Calculated properties

* Al2B3N3As2 (R3m): r2SCAN+rVV10 density of states within about 0.2 eV of the Fermi level 0.118 states/eV per atom
* SrF2(111) [Fm-3m] with a PrPt2(111) [Fd-3m] overlayer: r2SCAN+rVV10 shortest distance across 2.35 Å, interface dipole 1.19 eV
* Bi2HfMgO6 (R3), evaluated at temperature T = 300 K: r2SCAN frequency below which heat is carried (50%) 37 cm-1, frequency below which heat is carried (90%) 99 cm-1
* CGaHfNb (P-3m1): PBEsol elastic constant C33 283.2 GPa, elastic constant C44 123.2 GPa, Poisson's ratio (Hill average) 0.220, longitudinal speed of sound in a polycrystal 5.764 km/s, transverse speed of sound in a polycrystal 3.454 km/s, elastic Debye temperature 461.1 K
* (NH3OH)2TiF6·2H2O (P2_1/c): HSE06 calculated least direct gap 5.87 eV, calculated band gap with spin-orbit coupling 5.86 eV
* Cu2Ga2S3Se (C2): PET-OMat-S (machine-learned potential) transverse speed of sound in a polycrystal 2.696 km/s, elastic Debye temperature 330.6 K
* Al4Cr2Zr (I4/mmm): r2SCAN (remark: metallic, and in good metals electrons carry most of the heat) bulk over shear modulus 1.20, longitudinal sound speed 7.03 km/s, transverse sound speed 4.41 km/s, mean sound speed 4.86 km/s, Debye temperature 576 K, minimum lattice thermal conductivity 1.4 W/(m K)
* BaCuMgSn2 (I-4m2): r2SCAN plasma frequency 3.94 eV, rms Fermi velocity 7.62 ×10⁵ m/s, resistivity times mean free path 24.7 ×10⁻¹⁶ Ω m², lowest plasma frequency 3.29 eV, highest plasma frequency 4.23 eV, resistivity times mean free path along best axis 22.2 ×10⁻¹⁶ Ω m²
* AlO7SbSr3 (I4mm): r2SCAN field gradient Vzz (Al) 1.07 ×10²¹ V/m², field gradient's asymmetry (Al) 0.00, quadrupole coupling size (Al) 3.79 MHz, highest NQR line (Al) 1.14 MHz, field gradient Vzz (Sb) -14.3 ×10²¹ V/m², field gradient's asymmetry (Sb) 0.00
* FeIn3Zr2 (P6_3/mmc), at the lattice parameters of Zr2FeAl3: LDA+SOC density of states within about 0.4 eV of the Fermi level 0.839 states/eV per atom, largest orbital moment on one atom, in size 0.006 μB
* Bi3FSr5 (I4/mcm), mobile electrons: HSE06 + spin-orbit coupling highest power factor over relaxation time (300 K) 7.9 ×10¹⁰ W/(m K² s), highest power factor over relaxation time (600 K) 18 ×10¹⁰ W/(m K² s), highest power factor over relaxation time (900 K) 25 ×10¹⁰ W/(m K² s)
* Na2O6Si2Zn (C2/c): r2SCAN distance to the next valence band 0.18 eV